Computed values

crystal  space group  case  functional  remark  result  measured
ZnSiF<sub>6</sub>  P-31c  -  HSE  -  theoretical direct band gap 8.71 eV; theoretical E<sub>gap</sub> with SO coupling 8.44 eV  -
InGa2N3  Cmc21  -  HSE  -  theoretical direct band gap 2.16 eV  -
KCrSnTe<sub>3</sub>  P2<sub>1</sub>/m  -  r²SCAN+rVV10  -  theoretical direct band gap 0.86 eV; theoretical E<sub>gap</sub> with SO coupling 0.45 eV  -
Sr<sub>2</sub>(VO)<sub>3</sub>(SeO<sub>3</sub>)<sub>5</sub>  Pnma  structure from r2SCAN with a Hubbard U correction  HISS  -  theoretical direct band gap 5.22 eV  -
CaPbMnSe<sub>3</sub>  Cmcm  -  r²SCAN+rVV10  -  theoretical direct band gap 1.96 eV; theoretical E<sub>gap</sub> with SO coupling 1.57 eV  -
FrBeF<sub>3</sub>  Pnma  -  HSE  -  theoretical direct band gap 8.30 eV; theoretical E<sub>gap</sub> with SO coupling 7.96 eV; theoretical direct gap E<sub>g</sub>,dir with spin-orbit coupling included 7.96 eV  -
C<sub>18</sub>H<sub>12</sub>ClN<sub>2</sub>O<sub>2</sub>Rh  P-1  -  HSE  -  theoretical direct band gap 2.72 eV; theoretical E<sub>gap</sub> with SO coupling 2.69 eV  -
NaI·2H<sub>2</sub>O  P-1  -  HSE  -  theoretical direct band gap 4.96 eV; theoretical E<sub>gap</sub> with SO coupling 4.72 eV; theoretical direct gap E<sub>g</sub>,dir with spin-orbit coupling included 4.72 eV  -
CaGd2B10O19  C2  -  HSE  -  theoretical direct band gap 7.32 eV  -
Li<sub>3</sub>DyEr<sub>2</sub>S<sub>6</sub>  C2/m  -  HSE  4f levels left out  theoretical direct band gap 3.42 eV  -
MgBeH<sub>4</sub>  I4<sub>1</sub>/amd  -  HSE  -  theoretical direct band gap 5.76 eV; theoretical E<sub>gap</sub> with SO coupling 5.07 eV  -
Na3(SeO4)F  P-43m  -  HSE  -  theoretical direct band gap 6.44 eV; theoretical E<sub>gap</sub> with SO coupling 6.21 eV  -
IrSbSe  P2<sub>1</sub>/c  -  HSE  -  theoretical direct band gap 1.44 eV; theoretical E<sub>gap</sub> with SO coupling 0.86 eV; theoretical direct gap E<sub>g</sub>,dir with spin-orbit coupling included 1.32 eV  -
Ta<sub>2</sub>Rh<sub>2</sub>GaSb  I-42d  -  HSE  -  theoretical direct band gap 1.34 eV; theoretical E<sub>gap</sub> with SO coupling 1.26 eV; theoretical direct gap E<sub>g</sub>,dir with spin-orbit coupling included 1.26 eV  -
C10H19Cl2N5O2  P21  -  HSE  -  theoretical direct band gap 5.81 eV; theoretical E<sub>gap</sub> with SO coupling 5.81 eV  -
cubic SrTiO<sub>3</sub>  Pm-3m  -  HSE  -  theoretical direct band gap 3.73 eV; theoretical E<sub>gap</sub> with SO coupling 3.34 eV; calculated density 5.16 g/cm³; energy above the lowest-energy combination of other phases -35 meV/atom  smallest direct gap = 3.75 eV (cubic perovskite, Γ-Γ), band gap = 3.2 eV (bulk), density = 5.13 g/cm³ (synthetic)
ordered In<sub>0.25</sub>Ga<sub>0.75</sub>O<sub>2</sub>H  Pm  -  HSE  -  theoretical direct band gap 4.61 eV  -
FeSbF<sub>4</sub>  C2/m  -  HSE  -  theoretical direct band gap 0.19 eV; theoretical E<sub>gap</sub> with SO coupling 0.19 eV  -
MgZrN<sub>2</sub>  R-3m  -  r²SCAN  -  theoretical direct band gap 2.49 eV  -
Tl2Te  P-3m1  -  HSE06+D3  -  theoretical direct band gap 0.96 eV; calculated density 8.94 g/cm³; energy above the lowest-energy combination of other phases 9 meV/atom  -
C<sub>21</sub>H<sub>15</sub>NS  P-1  -  HSE  -  theoretical direct band gap 2.94 eV; theoretical E<sub>gap</sub> with SO coupling 2.89 eV  -
TlMgPuBr<sub>6</sub>  P-31c  -  r²SCAN+U  -  theoretical direct band gap 1.96 eV; theoretical E<sub>gap</sub> with SO coupling 1.82 eV  -
Rb<sub>3</sub>LaU<sub>2</sub>S<sub>6</sub>  C2/m  -  HSE  -  theoretical direct band gap 0.80 eV  -
Cs3NaRu2O8  P-3m1  -  HSE  -  theoretical direct band gap 2.64 eV  -